First-principles data

* Cu2ZrTeSeS [C2/m, No. 12]: r²SCAN + spin-orbit coupling (remark: The undoped crystal's own electrons and holes change the coefficient by 10 μV/K or more up to 10¹⁹ per cm³ at 600 K and up to 10¹⁹ at 900 K, and the second set's often at heavier doping and lower temperature too. Those values hang on the gap, and on giving electrons and holes the same relaxation time. r2SCAN usually makes a gap too narrow. HSE06 gives these bands a gap of 0.70 eV) undoped Seebeck coefficient (best conducting, 300 K) 317 μV/K, undoped Seebeck coefficient (best conducting, 600 K) 188 μV/K, undoped Seebeck coefficient (best conducting, 900 K) 136 μV/K, undoped Seebeck coefficient (second, 300 K) 413 μV/K, undoped Seebeck coefficient (second, 600 K) 261 μV/K, undoped Seebeck coefficient (second, 900 K) 218 μV/K
* KCrF4 [Cmcm, No. 63]: HSE06 sizes of the largest moments within atomic spheres (Cr) 2.40 μB
* ZnMnTa2O8 [C2, No. 5]: r²SCAN+U shifted to the HSE06 gap refractive index at 589 nm (along b) 2.32, refractive index at 589 nm (at 27° from c) 2.36, refractive index at 589 nm (at 42° from a) 2.43
* C40 niobium digermanide, neutral Ge_Nb, germanium-rich, 27 atoms/cell: AM05 (remark: doubtful: it includes the strain energy of another functional's geometry) formation energy 2.22 eV
* TiCoAl2 [P4/mmm, No. 123]: r2SCAN volume 13.6 Å³/atom
* TiAu4 [C2/m], Ni substituting for Ti, 1 in 6: r2SCAN lattice constant a 9.191 Å, lattice constant b 3.982 Å, lattice constant c 6.504 Å, mean distance from the doped site to its 12 nearest neighbours 2.847 Å, change in volume per atom -0.797 %
* C14 Laves phase SmRe2: r2SCAN (remark: metallic, and in good metals electrons carry most of the heat) bulk over shear modulus 6.41, longitudinal sound speed 4.02 km/s, transverse sound speed 1.44 km/s, mean sound speed 1.64 km/s, Debye temperature 183 K, minimum lattice thermal conductivity 0.54 W/(m K)
* Ba2IrAgZn6 [Fm-3m, No. 225]: r2SCAN electrons per atom (filled shells, Ba 5p) 6.0, band centre from the Fermi level (filled shells, Ba 5p) -14.44 eV, electrons per atom (filled shells, Ir 5d) 8.7, band centre from the Fermi level (filled shells, Ir 5d) -2.96 eV, electrons per atom (filled shells, Ag 4d) 9.8, band centre from the Fermi level (filled shells, Ag 4d) -5.70 eV